First-principles data

orthorhombic Y2CuP (Amm2) | r²SCAN | electric field gradient (EFG) Vzz at copper nuclei -2.52 ×10²¹ V/m² | asymmetry parameter of the electric field gradient at Cu 0.41 | absolute value of eQV_zz/h at the copper nucleus 13.4 MHz | position of the highest-frequency peak in the copper NQR spectrum 6.89 MHz | electric field gradient (EFG) Vzz at phosphorus nuclei -2.45 ×10²¹ V/m² | asymmetry parameter of the electric field gradient at P 0.06
RbAgO2 (C2/c) | r2SCAN+D3(BJ) | minimum optical phonon frequency ω_min at the Γ point (imaginary modes negative) 67.74 cm-1 | average electronic part of the relative permittivity 3.690 | mean long-wavelength refractive index 1.921
α-gallium(III) fluoride | r²SCAN | Fröhlich coupling constant α for electrons 3.18 | Eb (electron polaron) 191 meV | polaron mass for electrons 1.0 m0 | average longitudinal optical (LO) phonon energy 58 meV
monoclinic molybdic oxide (MoO3) (P2/c) | HSE06 | calculated bandgap energy 3.1 eV [measured: MoO3 (Pnma): optical gap 3.05 eV (approximate)]
rhombohedral scandium carbodiimide (Sc2(CN2)3) (R-3c), substitutional Zr on the Sc site | r2SCAN with HSE06 band edges (remark: further charges may be stable) | E(+1/-1) - E_VBM 3.65 eV | E_CBM - E(+1/-1) 1.01 eV | E(-1/-2) - E_VBM 4.28 eV | E_CBM - E(-1/-2) 0.39 eV
tetragonal YRuGa5 (P4/mmm) | r²SCAN | electric field gradient (EFG) Vzz at yttrium nuclei -2.27 ×10²¹ V/m² | asymmetry parameter of the electric field gradient at Y 0.00
hexagonal Mo4GaGeC2 (P-6m2) | r²SCAN | reflectance at a wavelength of 450 nm 48 % | reflectance at a wavelength of 550 nm 53 % | reflectance at a wavelength of 633 nm 60 % | reflectance at a wavelength of 650 nm 60 %
monoclinic BaSb2B4O12 (C2/c), CB electrons | r2SCAN + SOC | highest power factor normalised by the relaxation time at 600 K 9.6 ×10¹⁰ W/(m K² s) | highest power factor normalised by the relaxation time at 900 K 15 ×10¹⁰ W/(m K² s)
HfTi7B4N4 (Cm) | r²SCAN | cell volume per atom 10 Å³ per atom
tetragonal Mg2IrIn (P4/mmm) | r²SCAN | Drude plasma energy ħΩ_p 6.48 eV | vF,rms 10.0 ×10⁵ m/s | resistivity–mean free path product (ρλ) 12.2 ×10⁻¹⁶ Ω m² | minimum plasma energy ħω_p 5.91 eV | largest principal plasma frequency 7.49 eV | figure of merit ρλ along the optimal transport axis 9.41 ×10⁻¹⁶ Ω m²
cubic LuRh3C (Pm-3m) | r²SCAN | L* (CIELAB colour) 79 | CIELAB a* -7 | CIELAB b* 2 | CIELAB chroma C* 7
rhombohedral TiCrC(11-20) (R3m), 10.3 Å thick film | r²SCAN | surface energy 2.9 J/m^2